crystal; space group; theory; volume of the unit cell [Å³]; number of formula units Z; volume per atom [Å³]
Tl3HoSb2S6; C2/m; r2SCAN+rVV10; 611.3; 2; 25.47